NaYAs2O7 in No. 5, ε_[100] = -2%, uniaxial; r2SCAN (remark: doubtful: two programs disagree under PBEsol); minimum first-shell coordination distance d_min of As 1.663 Å; longest As–neighbour distance in the first coordination sphere 1.750 Å